Within DFT-r2SCAN, the (110) orthorhombic copper(I) oxide surface [Imma] (terminated by a half layer of Cu, with O beneath) is found to have a mean of the two principal surface stresses (tension positive) of 0.5 N/m.
Within DFT-r2SCAN, monoclinic VNi$_6$Rh$_2$ [C2/m] is found to have a magnetic moment per atom of 0.42 μB/atom.
monoclinic LaRuPbSi [P2$_1$/m] (+2% uniaxial strain along [010]) was studied in PBEsol+DMFT, where its largest screened d-shell local moment in the paramagnetic phase equals 0.038 Bohr magnetons, its largest equal-time local magnetic moment of any d shell equals 1.452 Bohr magnetons and its quasiparticle mass enhancement 1/Z equals 1.057.
tetragonal LiLa$_2$Pt$_4$Si$_3$ [P$\bar{4}$m2] was studied in DFT-r2SCAN, where its Im ε$_{inter}$ at ħω = 0.5 eV equals 55, its Im ε$_{inter}$ at ħω = 0.75 eV equals 49, its Im ε$_{inter}$ at ħω = 1 eV equals 28, its Im ε$_{inter}$ at ħω = 1.25 eV equals 19, its Im ε$_{inter}$ at ħω = 1.5 eV equals 20 and its Im ε$_{inter}$ at ħω = 2 eV equals 14.
Within DFT-r2SCAN, hexagonal Zr$_6$CuBi$_2$ [P$\bar{6}$2m] is found to have an ω$_p$ of 2.75 eV, a root-mean-square Fermi velocity of 2.92 ×10⁵ m/s, a ρ$_{0λ}$ product of 19.5 ×10⁻¹⁶ Ω m², a minimum plasma frequency of 1.69 eV, a maximum Drude plasma frequency of 4.11 eV and a resistivity–mean free path product along the best axis of 8.83 ×10⁻¹⁶ Ω m².
monoclinic Fe$_4$Nb$_2$O$_9$ [Cc] was studied in DFT-HSE06, where its calculated band gap equals 2.46 eV.
Within PBEsol+DMFT, tetragonal Hf$_5$FeAg$_4$ [P4/mmm] is found to have a largest screened d-shell local moment in the paramagnetic phase of 0.467 Bohr magnetons, a largest equal-time local magnetic moment of any d shell of 1.713 Bohr magnetons and a quasiparticle mass enhancement 1/Z of 1.168.
orthorhombic ZrAl [Cmcm] (on the lattice of ZrSi) was studied in PET-OMat-S (machine-learned potential) (remark: without LO-TO splitting), where its highest phonon wavenumber at q = 0 (without LO–TO splitting) equals 464 1/cm.
tetragonal Ca$_5$Au$_2$Cd [I4/mcm] was studied in DFT-r2SCAN, where its density of states at the Fermi level equals 0.66 per eV per atom.
Within DFT-r2SCAN, monoclinic MgCu$_5$ [C2/m] is found to have a mean atomic volume of 12.4 Å³/atom.
A nitrogen-on-oxygen substitution ($\mathrm{N_{O}}$) in monoclinic GeTa$_2$O$_6$ [Cc] (site 4a at 0.42 0.42 0.08, in the growth that favours it most) was studied in r2SCAN with HSE06 band edges, where its energy of formation for net charge +2 with the electron chemical potential at the VBM equals 1.02 eV, its energy of formation for net charge +1 with the electron chemical potential at the VBM equals 1.59 eV, its energy of formation for net charge 0 with the electron chemical potential at the VBM equals 2.23 eV and its energy of formation for net charge -1 with the electron chemical potential at the VBM equals 3.40 eV.
the (10$\bar{1}$2) hexagonal ScHfSn surface [P6$_3$/mmc] was studied in DFT-r2SCAN, where its work function φ equals 3.73 eV.
orthorhombic LiCdPO$_4$ [Pnma] was studied in DFT-r2SCAN, where its zz component of the P electric-field-gradient tensor in its principal axis system equals -1.84 ×10²¹ V/m² and its asymmetry parameter η of the P EFG tensor equals 0.41.
Within HSE06+D3, orthorhombic AlCrO$_2$Cl$_2$ [Pmm2] is found to have a mean atomic volume of 15.7 Å³/atom.
Within DFT-r2SCAN, Ag3Bi3GeS8 [R-3m] is found to have a maximum phonon frequency of 289 1/cm and a highest zone-centre LO frequency of 282 1/cm.
monoclinic Ga(CO$_3$)F [P2$_1$/c] was studied in r2SCAN+rVV10, where its mean atomic volume equals 10.0 Å³/atom.
Within DFT-r2SCAN, beta1-Cu$_3$Al is found to have a rigidity modulus of 43.4 GPa, a Poisson's ratio of 0.37, a density of 7.48 g/cc, an incompressibility K of 152 GPa, a universal elastic anisotropy (A$_U$) of 23 and a Pugh's ratio B/G of 3.51.
Within DD-RSH-CAM, Mn substituting for In (site 2 of 2) in In2Te5 [P1] (1 in 8) is found to have a calculated largest energy gap near the Fermi level of 0.715 eV, a calculated E$_{gap}$ (HOMO-LUMO) of 0.316 eV, a total magnetic moment per cell of 4 Bohr magnetons and a highest spin magnetic moment among all atomic sites of 4.587 Bohr magnetons.
rhombohedral Ca$_2$RuPt$_3$ [R$\bar{3}$m] was studied in DFT-HSE06, where its average DOS within approximately ±0.4 eV of the Fermi level equals 0.537 states/eV per atom.
Within DFT-PBEsol, CaAuAs [P63mc] is found to have a mean atomic volume of 21.6 Å³/atom.
Within DFT-r2SCAN, cubic TiRuIrGa [F$\bar{4}$3m] (at 600 K) is found to have a frequency at which the normalised accumulated lattice thermal conductivity for 100 nm crystallites reaches 50% of 101 1/cm and a frequency at which the normalised accumulated lattice thermal conductivity for 100 nm crystallites reaches 90% of 215 1/cm.
Within DFT-r2SCAN, cubic CaAg$_5$ [F$\bar{4}$3m] is found to have an E$_f$ of -0.15 eV atom⁻¹.
Si-B-O-N glass (cation ratio Si:B = 64:36, N/(N+O) = 0.56) was studied in r2SCAN with HSE06's shift (remark: a learned potential made the glass), where its calculated Tauc bandgap E$_g$ equals 4.959 eV and its real part of the refractive index at 633 nm equals 1.716.
orthorhombic Ca$_2$NiP [Amm2] was studied in DFT-r2SCAN, where its real part ε$_1$ of the complex permittivity for 633 nm light equals 1.4 and its imaginary part of the relative permittivity at 633 nm equals 11.
C10H6AgNO2 [P-1] was studied in r2SCAN+rVV10, where its hole effective mass along b equals 2.9 m_0.
cubic TaFe$_4$Cu [F$\bar{4}$3m] was studied in DFT-r2SCAN, where its density of states at the Fermi level equals 1.17 per eV per atom.
tetragonal La$_2$YSnN [P4/mmm] was studied in r2SCAN+rVV10, where its zz component of the La electric-field-gradient tensor in its principal axis system equals -24.9 ×10²¹ V/m², its asymmetry parameter η of the La EFG tensor equals 0.01, its magnitude of e²qQ/h at the La site equals 124 MHz, its highest zero-field quadrupole resonance frequency of the La nuclei equals 26.6 MHz, its zz component of the Y electric-field-gradient tensor in its principal axis system equals -20.5 ×10²¹ V/m² and its asymmetry parameter η of the Y EFG tensor equals 0.00.
Holes in Mg6CdZnO8 [P4/mmm] was studied in HSE06+SOC, where its thermoelectric power (TEP) at 600 K with doping of 1e+18 per cubic centimetre equals 571 μV K⁻¹, its thermoelectric power (TEP) at 600 K with doping of 1e+19 per cubic centimetre equals 372 μV K⁻¹, its thermoelectric power (TEP) at 600 K with doping of 1e+20 per cubic centimetre equals 175 μV K⁻¹ and its thermoelectric power (TEP) at 600 K with doping of 1e+21 per cubic centimetre equals 41 μV K⁻¹.
Within DFT-r2SCAN, monoclinic SrCa$_3$IrO$_6$ [C2] is found to have a Pugh's ratio B/G of 2.38, a longitudinal wave speed c$_L$ of 5.67 km s⁻¹, a transverse speed of sound of 2.94 km s⁻¹, a mean acoustic wave velocity of 3.29 km s⁻¹, a Debye temp. of 414 K and a κ$_L$,min of 1.1 W m⁻¹ K⁻¹.
Cs2SnF6 [P-3m1] was studied in DFT-r2SCAN, where its zz component of the Cs electric-field-gradient tensor in its principal axis system equals 0.35 ×10²¹ V/m², its asymmetry parameter η of the Cs EFG tensor equals 0.00, its magnitude of e²qQ/h at the Cs site equals 0.029 MHz, its highest zero-field quadrupole resonance frequency of the Cs nuclei equals 0.006 MHz, its zz component of the Sn electric-field-gradient tensor in its principal axis system equals 2.94 ×10²¹ V/m² and its asymmetry parameter η of the Sn EFG tensor equals 0.00.
C14 MgCo$_2$ was studied in DFT-r2SCAN, where its density of states at the Fermi level equals 0.78 per eV per atom.
Within r2SCAN+rVV10, CsPOS2 [Immm] is found to have an E$_f$ of -1.36 eV atom⁻¹.